Simulation summary

Calculations on La2Au3In5 (space group #36) with r2SCAN, harmonic yield a phonon entropy at 298 K calculated with r2SCAN of 474 J/(mol K), a maximum Γ-point phonon frequency ω_max (r²SCAN, no non-analytic term correction) of 156 cm-1, a r²SCAN minimum phonon frequency (negative if imaginary, otherwise set to 0) of 0 cm-1, a lowest zone-center optical phonon frequency from r2SCAN (imaginary modes shown as negative) of 32 cm-1, a mean phonon wavenumber at the r²SCAN level of 94 cm-1 and a zero-point energy (r2SCAN) of 17.5 meV atom⁻¹. Calculations on CeNiAl (space group #189) with r2SCAN, harmonic yield a phonon entropy at 298 K calculated with r2SCAN of 102.6 J/(mol K), a maximum Γ-point phonon frequency ω_max (r²SCAN, no non-analytic term correction) of 343 cm-1, a r²SCAN minimum phonon frequency (negative if imaginary, otherwise set to 0) of 0 cm-1, a lowest zone-center optical phonon frequency from r2SCAN (imaginary modes shown as negative) of 93 cm-1, a mean phonon wavenumber at the r²SCAN level of 167 cm-1 and a zero-point energy (r2SCAN) of 31.0 meV atom⁻¹.